Calculated properties

* PtRhCu₂ (Fm3̄m, No. 225): TM unit-cell volume (16 atoms) 206.9 Å³
* ScTaO4 (C2/m): GGA-PBE unit-cell volume 336.4 Å³, number of formula units Z 4
* Y₂Al₅BN₈ (P3m1, No. 156): PET-OMat-S (machine-learned potential) unit-cell volume (16 atoms) 189.4 Å³
* LiZrCoH₅ (Imm2, No. 44): r²SCAN unit-cell volume 124.0 Å³, number of formula units Z 2
* TiNbSe₄ (P4̄m2, No. 115): MACE-MPA-0 (machine-learned potential) unit-cell volume (6 atoms) 128.6 Å³, volume per atom 21.44 Å³
* C12H12ClCuN4O4S4 (P-1): r2SCAN+rVV10 unit-cell volume (76 atoms) 891.5 Å³, volume per atom 11.73 Å³
* LiCuHgSiS₄ (I4̄, No. 82): HSE unit-cell volume (16 atoms) 320.1 Å³
* alpha-GeTe: GGA-PBEsol unit-cell volume (hexagonal axes, 6 atoms) 156.9 Å³, volume per atom 26.15 Å³